First-principles data

formula	symmetry	case	method	Sommerfeld coefficient γ [mJ/(mol K²)]
C3 Fe1 La3	Cmcm	(001) face, slab thickness = 5.4 Å	PBEsol+DMFT	22.043
Hf1 P1 Ti1	P4/nmm	-	PBEsol+DMFT	3.942
Co2 Fe1 Rh1	I-4m2	-	PBEsol+DMFT	54.64
Co2 Cu3 Pt2	C2/m	+0.75% isotropic strain within the (001) plane	PBEsol+DMFT	150.50
Cu3 Ni1	Pm-3m	-	PBEsol+DMFT	5.796
Al5 Ni2 Pt2 Ru1	P4mm	-	PBEsol+DMFT	8.40
TiBiO3	Pm-3m	-	PBEsol+DMFT	3.845
Ge3 Nb4 Sc4 Sn1	I4mm	-	PBEsol+DMFT	35.34